Calculated properties

Within r2SCAN, tetragonal YLiO2 is found to have a conventional cell volume of 204.2 Å³, a number of atoms in the cell of 16 and a volume per atom of 12.77 Å³. Nb2ScB6 [P6/mmm] was studied in r2SCAN, where its unit-cell volume (Z = 1) equals 84.20 Å³. Within PBEsol, α-PbCsI3 is found to have a unit cell volume (Z = 1) of 245.5 Å³. Zr3InF15 [R-3c] was studied in r2SCAN, where its unit cell volume (hexagonal axes, 114 atoms) equals 1418 Å³. Within PET-MAD-S 1.6 (machine-learned potential), InSc2S [R-3m] is found to have a cell volume (hexagonal axes) of 250.6 Å³ and a number of atoms in the cell of 12. InRuSc2 [P4/mmm] was studied in MS2, where its cell volume V (4 atoms) equals 76.81 Å³ and its volume per atom equals 19.20 Å³. Within r²SCAN+rVV10, CaRu2As2 [I4/mmm] is found to have a cell volume V (10 atoms) of 178.6 Å³. monoclinic BiBaO3 [C2/m] was studied in HISS, where its volume of the unit cell equals 323.2 Å³, its number of formula units Z equals 4 and its volume per atom equals 16.16 Å³. TiOBr [Pmmn] was studied in PBEsol, where its unit cell volume (Z = 2) equals 109.0 Å³. Within PET-OMat-S+D3(BJ) (machine-learned potential), NiNaKF4 [I4mm] is found to have a conventional cell volume of 197.7 Å³ and a number of formula units Z of 2. Within r2SCAN, SrCa2N2 [P-3m1] is found to have a conventional cell volume of 92.25 Å³ and a number of formula units Z of 1. Ni2Ti13 [P-1] was studied in PET-OMat-S (machine-learned potential), where its unit cell volume equals 243.8 Å³ and its number of atoms in the cell equals 15. rock-salt AgBr [Fm-3m] was studied in PET-OMAD-S (machine-learned potential), where its cell volume V (8 atoms) equals 182.9 Å³. Within r2SCAN, Pd2Mg [Fd-3m] is found to have a volume of the conventional unit cell of 405.8 Å³ and a number of atoms in the cell of 24. Within r2SCAN, Eu4CmS5 [I4/mmm] is found to have a unit cell volume (20 atoms) of 491.0 Å³. Within PBE, Sc2YAl3N6 [C2/m] is found to have a cell volume of 264.3 Å³, a number of formula units Z of 2 and a volume per atom of 11.01 Å³. Within r²SCAN+rVV10, LiSi3As3 [C2/m] is found to have a cell volume V (Z = 4) of 657.4 Å³. RhPt5Ce2B2 [I4/mmm] was studied in SevenNet-0 (machine-learned potential), where its unit cell volume equals 333.3 Å³ and its number of atoms in the cell equals 20. TaFeO4 [I41md] was studied in r²SCAN+U, where its unit cell volume (Z = 4) equals 267.4 Å³ and its volume per atom equals 11.14 Å³. Within r2SCAN, ScNa5O4 [Pmmn] is found to have a volume of the unit cell of 298.0 Å³ and a number of atoms in the cell of 20. Within r2SCAN, Ti8ON4 [R-3m] is found to have a cell volume (hexagonal axes) of 447.3 Å³ and a number of atoms in the cell of 39. B3N2P [Imm2] was studied in GFN1-xTB (tight binding), where its conventional cell volume equals 93.41 Å³ and its number of formula units Z equals 2. AlKSTe [Pmm2] was studied in PBE+D4, where its cell volume equals 126.8 Å³, its number of formula units Z equals 1 and its volume per atom equals 31.71 Å³. Within PBEsol, In4S [P-421c] is found to have a volume of the unit cell of 243.8 Å³ and a number of atoms in the cell of 10. AlGa3InP5 [Cm] was studied in GFN1-xTB (tight binding), where its cell volume V equals 454.8 Å³ and its number of atoms in the cell equals 20. Within PBEsol, CuNiHf2 [Amm2] is found to have a cell volume (Z = 2) of 128.4 Å³. CdLiRbO2 [P3m1] was studied in PBEsol, where its unit cell volume (5 atoms) equals 76.59 Å³. Within PBEsol, BiTh [Pm-3m] is found to have a unit cell volume (Z = 1) of 58.70 Å³ and a volume per atom of 29.35 Å³. Within rSCAN, GaAuZr [P63mc] is found to have a cell volume of 111.4 Å³ and a number of atoms in the cell of 6. Fe12HgO13Cl12 [Pm] was studied in r²SCAN+U, where its unit-cell volume (38 atoms) equals 878.6 Å³. FeRbCl3 [Pm-3m] was studied in PET-OMat-S (machine-learned potential), where its volume of the conventional unit cell (Z = 1) equals 125.1 Å³ and its volume per atom equals 25.02 Å³. Within PET-OMat-S (machine-learned potential), VTaZnO6 [Cm] is found to have a conventional cell volume of 218.6 Å³, a number of atoms in the cell of 18 and a volume per atom of 12.14 Å³.